Computed values

- MgTi3V9O16 (R-3m): r2SCAN+U magnetisation with spins free to turn 0.00 T, net moment per magnetic atom with spins free to turn 0.00 μB